Compound, Theory, Magnetization M [μB/atom]
ThCr2Si2-type TlCo2Se2, DFT-r2SCAN, 0.00